DFT results

Within DFT (r2SCAN), tetragonal Hf1 Nb1 Ni2 Si4 [P4mm] is found to have an absolute value of eQV_zz/h at the niobium nucleus of 31.2 MHz, a maximum niobium nuclear quadrupole resonance (NQR) frequency of 5.21 MHz, an electric field gradient V<sub>zz</sub> at Ni of -1.00 ×10²¹ V/m², a η<sub>Q</sub>(Ni) of 0.26, an absolute value of eQV_zz/h at the nickel nucleus of 3.93 MHz and a maximum nickel nuclear quadrupole resonance (NQR) frequency of 1.98 MHz.
monoclinic Cs1 Pb1 Rb1 Se2 [C2/m] was studied in r2SCAN+rVV10, where its absolute value of eQV_zz/h at the rubidium nucleus equals 13.1 MHz, its maximum rubidium nuclear quadrupole resonance (NQR) frequency equals 6.54 MHz, its electric field gradient V<sub>zz</sub> at Pb equals -29.4 ×10²¹ V/m² and its η<sub>Q</sub>(Pb) equals 0.12.
Within DFT (r2SCAN), orthorhombic Ga2 Mg4 Pd1 [Cmmm] is found to have an absolute value of eQV_zz/h at the gallium nucleus of 12.1 MHz and a maximum gallium nuclear quadrupole resonance (NQR) frequency of 6.77 MHz.
RbNiU2S4 [Cmcm] was studied in DFT (r2SCAN), where its absolute value of eQV_zz/h at the nickel nucleus equals 19.5 MHz and its maximum nickel nuclear quadrupole resonance (NQR) frequency equals 9.74 MHz.
Within r2SCAN+rVV10, orthorhombic Ba1 Cl8 In2 Th1 [Pmmm] is found to have an absolute value of eQV_zz/h at the indium nucleus of 53.0 MHz, a maximum indium nuclear quadrupole resonance (NQR) frequency of 8.80 MHz, an electric field gradient V<sub>zz</sub> at Th of -15.5 ×10²¹ V/m², a η<sub>Q</sub>(Th) of 0.85, an absolute value of eQV_zz/h at the thorium nucleus of 1165 MHz and a maximum thorium nuclear quadrupole resonance (NQR) frequency of 316 MHz.
Within r2SCAN+U+rVV10, CsNiRuBr6 [P312] is found to have an absolute value of eQV_zz/h at the nickel nucleus of 3.47 MHz, a maximum nickel nuclear quadrupole resonance (NQR) frequency of 1.74 MHz, an electric field gradient V<sub>zz</sub> at Ru of -18.1 ×10²¹ V/m², a η<sub>Q</sub>(Ru) of 0.43, an absolute value of eQV_zz/h at the ruthenium nucleus of 201 MHz and a maximum ruthenium nuclear quadrupole resonance (NQR) frequency of 58.3 MHz.
Within DFT (r2SCAN), tetragonal As2 Ba1 Co1 Ru1 [I-4m2] is found to have an absolute value of eQV_zz/h at the cobalt nucleus of 12.1 MHz, a maximum cobalt nuclear quadrupole resonance (NQR) frequency of 2.59 MHz, an electric field gradient V<sub>zz</sub> at Ru of 1.37 ×10²¹ V/m², a η<sub>Q</sub>(Ru) of 0.00, an absolute value of eQV_zz/h at the ruthenium nucleus of 15.2 MHz and a maximum ruthenium nuclear quadrupole resonance (NQR) frequency of 4.56 MHz.
Within DFT (r2SCAN), Ba2Pd2Zn [C2/c] is found to have an absolute value of eQV_zz/h at the palladium nucleus of 183 MHz, a maximum palladium nuclear quadrupole resonance (NQR) frequency of 49.5 MHz, an electric field gradient V<sub>zz</sub> at Zn of -5.27 ×10²¹ V/m², a η<sub>Q</sub>(Zn) of 0.15, an absolute value of eQV_zz/h at the zinc nucleus of 15.5 MHz and a maximum zinc nuclear quadrupole resonance (NQR) frequency of 4.64 MHz.
Within r2SCAN+rVV10, monoclinic Br1 S1 V1 [P2<sub>1</sub>/m] is found to have an absolute value of eQV_zz/h at the sulfur nucleus of 5.58 MHz, a maximum sulfur nuclear quadrupole resonance (NQR) frequency of 2.81 MHz, an electric field gradient V<sub>zz</sub> at Br of 7.22 ×10²¹ V/m², a η<sub>Q</sub>(Br) of 0.34, an absolute value of eQV_zz/h at the bromine nucleus of 53.9 MHz and a maximum bromine nuclear quadrupole resonance (NQR) frequency of 27.5 MHz.
Within r2SCAN+U, triclinic Cu3 H2 Mo2 O10 [P-1] is found to have an absolute value of eQV_zz/h at the hydrogen nucleus of 0.270 MHz and a maximum hydrogen nuclear quadrupole resonance (NQR) frequency of 0.203 MHz.
Within DFT (r2SCAN), triclinic Ba1 Ca1 La1 O6 Sb1 [P-1] is found to have an absolute value of eQV_zz/h at the calcium nucleus of 4.43 MHz and a maximum calcium nuclear quadrupole resonance (NQR) frequency of 0.944 MHz.
Within DFT (r2SCAN), Ca2Au7In [P-4m2] is found to have an absolute value of eQV_zz/h at the indium nucleus of 25.4 MHz and a maximum indium nuclear quadrupole resonance (NQR) frequency of 4.24 MHz.